ZnGaInO4 (space group #10), N-F pair (N_O–F_i), long-range-ordered alloy | PBE0 (remark: N_O–F_i can rearrange into a lower defect) | (2-/1-) defect level above the top of the valence band: 2.89 eV
Ba2LaNbO6 (space group C2/m), F on O's site, site 4i at 0.27 0 0.2 | r2SCAN with HSE06 band edges (remark: further charges may be stable) | (0/1+) defect level above the top of the valence band: 4.22 eV
beta-SbO2 (space group #15), S-for-O substitution (S_O), at (0.19, 0.45, 0.68), Wyckoff 8f | HSE06 hybrid DFT (remark: further charges may be stable) | (2-/0) defect level above the top of the valence band: 3.35 eV | (2-/0) defect level below the bottom of the conduction band: 0.16 eV
SrSeO3 (space group #11), Er-for-Sr substitution (Er_Sr) | r2SCAN with HSE06 band edges (remark: 4f levels left out) | (0/1+) defect level above the top of the valence band: 3.44 eV | (0/1+) defect level below the bottom of the conduction band: 1.70 eV
AlInCu2Te4 (space group #121), N-for-Te substitution (N_Te) | r2SCAN+rVV10 with HSE06 band edges | (1-/0) defect level above the top of the valence band: 0.05 eV | (1-/0) defect level below the bottom of the conduction band: 1.15 eV
rock-salt CaSe, N-for-Se substitution (N_Se) | HSE06 hybrid DFT | (1-/0) defect level above the top of the valence band: 0.95 eV | (1-/0) defect level below the bottom of the conduction band: 2.02 eV
SrBi6O20P4 (space group #2), F-for-O substitution (F_O), crystallographic site 2i, (x, y, z) = (0.32, 0.91, 0.9) | HSE06 hybrid DFT (remark: further charges may be stable) | (1-/1+) defect level above the top of the valence band: 3.75 eV | (1-/1+) defect level below the bottom of the conduction band: 1.18 eV
DyTlSe2 (space group #166), vacancy on the Tl sublattice (V_Tl) | r2SCAN+rVV10 with HSE06 band edges (remark: 4f levels left out) | (1-/0) defect level above the top of the valence band: 0.01 eV | (1-/0) defect level below the bottom of the conduction band: 1.69 eV